We ran r2SCAN+rVV10 with HSE06 band edges on a N substitutional on S in orthorhombic Hg3CdS4 (Pmn21, orthorhombic) (site at 0 0.83 0.13, multiplicity 2, Wyckoff letter a) and found that its unpaired electrons (charge +3) is 2 and its unpaired electrons (charge -1) is 0.00. We ran r2SCAN with HSE06 band edges on an As substitutional on N in orthorhombic Si2ON2 (Cmc21, orthorhombic) (remark: further charges may be stable) and found that its unpaired electrons (charge +2) is 0.00, its unpaired electrons (charge +1) is 1, its unpaired electrons (charge 0) is 0.00 and its unpaired electrons (charge -2) is 0.00. We ran r2SCAN with HSE06 band edges on a Fe substitutional on Ga in tetragonal SrGaAlS4 (P4/nbm, tetragonal) and found that its unpaired electrons (charge +1) is 4, its unpaired electrons (charge 0) is 5 and its unpaired electrons (charge -1) is 4. When a Sb substitutional on Ge in orthorhombic BaGe2O5 (Cmce, orthorhombic) (8f site, fractional coordinates 0, 0.17, 0.82) is calculated with r2SCAN with HSE06 band edges (remark: further charges may be stable), the unpaired electrons (charge +1) is 0.00 and the unpaired electrons (charge 0) is 1. We ran r2SCAN+rVV10 with HSE06 band edges on a Mg substitutional on Cu in tetragonal AgCu2NbSe4 (P-42m, tetragonal) (remark: further charges may be stable) and found that its unpaired electrons (charge +1) is 0.00 and its unpaired electrons (charge 0) is 1. We ran r2SCAN+rVV10 with HSE06 band edges on an In vacancy defect in tetragonal AgMg2InSe4 (I-42m, tetragonal) (remark: further charges may be stable) and found that its unpaired electrons (charge +2) is 1, its unpaired electrons (charge +1) is 0.00, its unpaired electrons (charge 0) is 1, its unpaired electrons (charge -1) is 2, its unpaired electrons (charge -2) is 1 and its unpaired electrons (charge -3) is 0.00. We ran r2SCAN with HSE06 band edges on Co on Si's site in 6H-SiC (P63mc) (site 2b at 1/3 2/3 0.17) and found that its unpaired electrons (charge +1) is 0.00, its unpaired electrons (charge 0) is 1, its unpaired electrons (charge -1) is 2 and its unpaired electrons (charge -2) is 3. When Nb on Te's site in K2TeO3 (P-3) is calculated with r2SCAN with HSE06 band edges, the unpaired electrons (charge +1) is 0.00, the unpaired electrons (charge 0) is 1 and the unpaired electrons (charge -1) is 0.00. We ran r2SCAN with HSE06 band edges on a P substitutional on C in orthorhombic MgB2C2 (Cmce, orthorhombic) (8f site, fractional coordinates 0, 0.08, 0.77) and found that its unpaired electrons (charge +1) is 0.00 and its unpaired electrons (charge 0) is 1. We ran r2SCAN with HSE06 band edges on a Sb vacancy defect in ullmannite-type IrSbSe (remark: further charges may be stable) and found that its unpaired electrons (charge +2) is 1, its unpaired electrons (charge +1) is 0.00, its unpaired electrons (charge 0) is 1, its unpaired electrons (charge -1) is 0.00 and its unpaired electrons (charge -2) is 1. We ran r2SCAN with HSE06 band edges on Mg vacancy in Mg2GaSbN4 (Pmn21) (remark: further charges may be stable) and found that its unpaired electrons (charge +2) is 0.00, its unpaired electrons (charge -1) is 1 and its unpaired electrons (charge -2) is 0.00. When an O substitutional on N in orthorhombic Si2(CN2)N2 (Aea2, orthorhombic) (Wyck. 8b, frac. coords. 0.03 0.09 0.06) is calculated with r2SCAN with HSE06 band edges, the unpaired electrons (charge +1) is 0.00, the unpaired electrons (charge 0) is 1 and the unpaired electrons (charge -1) is 0.00.